First-principles data

formula; space group; theory; result
VWO5; P4/nmm, no. 129; PBE; magnetic moment 0.00 μB/formula unit
SiP2O7; P63/m, no. 176; r²SCAN; total magnetic moment 0.00 μB per formula unit
MoOsIrB; P-3m1, no. 164; r²SCAN; magnetic moment 0.00 μB per formula unit
Y2S3; Pnma, no. 62; r²SCAN; net moment 0.00 μB/formula unit